First-principles data

With r²SCAN, we obtain for PdAs2O6 (P-31m) (at 600 K) a lattice thermal conductivity of 9.5 W/(m K), an isotopically pure lattice thermal conductivity of 9.5 W/(m K), a lattice thermal conductivity in 100 nm grains of 6.8 W/(m K), a lattice thermal diffusivity of 2.7 mm²/s, an isochoric heat capacity of 3.53 MJ/(m³ K) and a heat capacity weighted anharmonic linewidth percent of frequency of 1.8.
Calculations on orthorhombic In2 Se3 (Imm2, #44) (temperature: 600 K) with r²SCAN+rVV10 yield a lattice thermal conductivity of 1.1 W/(m K), an isotopically pure lattice thermal conductivity of 1.1 W/(m K), a lattice thermal conductivity in 100 nm grains of 0.93 W/(m K), a lattice thermal diffusivity of 0.76 mm²/s, an isochoric heat capacity of 1.41 MJ/(m³ K) and a heat capacity weighted anharmonic linewidth percent of frequency of 5.4.
Calculations on BaCa2V2O8 (R-3) (at 300 K) with r²SCAN yield a lattice thermal conductivity (a) of 2.0 W/(m K), a lattice thermal conductivity (b) of 2.0 W/(m K) and a lattice thermal conductivity (c) of 2.4 W/(m K).
With r²SCAN, we obtain for Sr2LuIrO6 (P21/c) (at 300 K) a lattice thermal conductivity (a) of 3.7 W/(m K), a lattice thermal conductivity (b) of 3.9 W/(m K) and a lattice thermal conductivity (c) of 3.8 W/(m K).
Calculations on alpha-La2S3 (temperature: 600 K) with r²SCAN+rVV10 yield a lattice thermal conductivity of 1.5 W/(m K), an isotopically pure lattice thermal conductivity of 1.5 W/(m K), a lattice thermal conductivity in 100 nm grains of 1.3 W/(m K), a lattice thermal diffusivity of 0.92 mm²/s, an isochoric heat capacity of 1.63 MJ/(m³ K) and a heat capacity weighted anharmonic linewidth percent of frequency of 3.9.
With r²SCAN+U, we obtain for triclinic Ca2 Mo3 O8 (P-1, #2) (temperature: 600 K) a lattice thermal conductivity of 3.8 W/(m K), an isotopically pure lattice thermal conductivity of 3.8 W/(m K), a lattice thermal conductivity in 100 nm grains of 3.1 W/(m K), a lattice thermal diffusivity of 1.3 mm²/s, an isochoric heat capacity of 2.87 MJ/(m³ K) and a heat capacity weighted anharmonic linewidth percent of frequency of 3.5.
Calculations on orthorhombic Cr1 O3 Sc1 (Pnma, #62) (temperature: 300 K) with r²SCAN+U yield a lattice thermal conductivity of 5.9 W/(m K), an isotopically pure lattice thermal conductivity of 6.0 W/(m K), a lattice thermal conductivity in 100 nm grains of 4.4 W/(m K), a lattice thermal diffusivity of 1.9 mm²/s, an isochoric heat capacity of 3.06 MJ/(m³ K) and a heat capacity weighted anharmonic linewidth percent of frequency of 2.2.
Calculations on orthorhombic F3 O1 W1 (P212121, #19) (temperature: 300 K) with r²SCAN+U yield a lattice thermal conductivity (a) of 1.9 W/(m K), a lattice thermal conductivity (b) of 3.1 W/(m K) and a lattice thermal conductivity (c) of 2.2 W/(m K).
In experiments on C (Fd-3m), the thermal conductivity is 19.5 W/(cm K) (diamond, polycrystal, 298 K, CVD, 0.5 mm thick, 30 um grains, steady-state heat flow). Calculations on cubic C (Fd-3m, #227) (temperature: 300 K) with r²SCAN yield a lattice thermal conductivity of 2300 W/(m K), an isotopically pure lattice thermal conductivity of 3300 W/(m K), a lattice thermal conductivity in 100 nm grains of 310 W/(m K), a lattice thermal diffusivity of 1300 mm²/s, an isochoric heat capacity of 1.81 MJ/(m³ K) and a heat capacity weighted anharmonic linewidth percent of frequency of 0.026.
With r²SCAN, we obtain for NbRhGe (F-43m) (at 300 K) a lattice thermal conductivity of 35 W/(m K), an isotopically pure lattice thermal conductivity of 38 W/(m K), a lattice thermal conductivity in 100 nm grains of 19 W/(m K), a lattice thermal diffusivity of 16 mm²/s, an isochoric heat capacity of 2.20 MJ/(m³ K) and a heat capacity weighted anharmonic linewidth percent of frequency of 0.24.
With r²SCAN, we obtain for monoclinic La2 N7 P3 (C2/c, #15) (temperature: 300 K) a lattice thermal conductivity (a) of 15 W/(m K), a lattice thermal conductivity (b) of 14 W/(m K) and a lattice thermal conductivity (c) of 17 W/(m K).
With r²SCAN+U, we obtain for double perovskite CaMnTi2O6 (P42mc, #105) (temperature: 600 K) a lattice thermal conductivity (a) of 2.7 W/(m K), a lattice thermal conductivity (b) of 2.7 W/(m K) and a lattice thermal conductivity (c) of 2.2 W/(m K).